First-principles data

According to r2SCAN, BiAmO3 (C2/m) has an effective electron mass in the b direction of 3.2 m0, an electron effective mass at 3° from the c axis of 4.4 m0 and a m_e* (3° from a*) of 25 m0.
At the r2SCAN level, Ga4 Mg9 Pd11 (Cmmm) shows a V/N of 15.8 A^3/atom.
At the r2SCAN level, Hf6 Ir5 Mo1 (Cmmm) shows an imaginary dielectric function ε_2 (interband only) at 0.5 eV of 51, an imaginary dielectric function ε_2 (interband only) at 0.75 eV of 25, an imaginary dielectric function ε_2 (interband only) at 1 eV of 20, an imaginary dielectric function ε_2 (interband only) at 1.25 eV of 18, an imaginary dielectric function ε_2 (interband only) at 1.5 eV of 16 and an imaginary dielectric function ε_2 (interband only) at 2 eV of 19.
According to SevenNet-0 (machine-learned potential), Au2 Rh1 Sc3 (P4/mmm) has a bulk modulus K of 113 GPa.
At the r²SCAN + SOC level, Ag2 K2 Se4 Zr1 (C222) shows a hole-band spin splitting of 0.00 meV, a linear spin-splitting coefficient for holes of 0.06 eV Å and a spin splitting of the conduction band of 0.00 meV.
At the r2SCAN level, Al4 Ba1 O12 Sb2 (I4/m) shows an electron polaron coupling constant α of 2.21, a conduction-band polaron binding energy of 148 meV, an electron-polaron mass m_pol of 0.71 m0, a Fröhlich polaron coupling constant for holes of 4.90, a h⁺ polaron binding energy of 343 meV and a h⁺ polaron eff. mass of 8.5 m0.
According to r2SCAN, the Ge(La)-v(La) complex in A-lanthanum oxide (remark: some electrons of Ge_La–v_La(-6) may be the host's own; Ge_La–v_La(-6) may not be converged; Ge_La–v_La can rearrange into a lower defect; the host may rearrange around Ge_La–v_La(-6)) has a binding energy E_b (Ge(La)′′′ + v(La)′′′ -> (Ge(La)–v(La))′′′′′′, isolated defects minus complex) of -0.74 eV.
At the r2SCAN level, the 119Sn Mössbauer spectrum of Au3 Sn1 Y2 (Pmm2) shows a Sn isomer shift relative to CaSnO3 or SnO2 of 1.76 mm/s, a quadrupolar splitting for Sn of -1.26 mm/s, an electric field gradient (EFG) V_zz at tin nuclei of 14.9 ×10²¹ V/m² and a Sn-site field-gradient asymmetry parameter of 0.30.